Mg2PdAg in Fm-3m by DFT (PBE) -> crystal density 6.31 g cm⁻³, energy above the convex hull of competing phases 7 meV per atom, atomisation energy per atom 2.79 eV/atom, density of states at the Fermi energy 0.33 per eV per atom
PdSiSe3 in C2/m by r²SCAN+rVV10 -> lowest optical phonon frequency 35 cm-1, highest optical phonon frequency for q → 0 including the nonanalytic term 467 cm-1, total hyperbolic bandwidth 49 cm-1, lowest polar transverse optical phonon frequency ω_TO 348 cm-1
Mo2S3Se in Pmn21, sheet, 2 layers by PBE+D3(BJ) -> cleavage energy 0.56 J m⁻²
Ge5Te4Se in R3m by HSE06 hybrid DFT -> computed smallest direct band-gap energy E_g,dir 1.06 eV